{"formula": "barium zirconium fluoride BaZr2F10", "sg": "C2/c", "case": "(11-2) facet, outermost layer F (out of 3 F), subsurface 2 F, 2 F (out of 3 F) and F", "xc": "r²SCAN", "outward displacement of the outermost F atoms relative to the slab centre [Å]": -0.54}
{"formula": "Nb4Fe2N", "sg": "Fd-3m", "case": "(100) surface, ending in half a plane of Nb over Nb", "xc": "r²SCAN", "outward displacement of the outermost Nb atoms relative to the slab centre [Å]": -0.36}